Simulation summary

At the LDA+U level, PbMnTiO4 [#107] (remark: another spin order may be lower) shows a net moment of 3.14 μB/formula unit.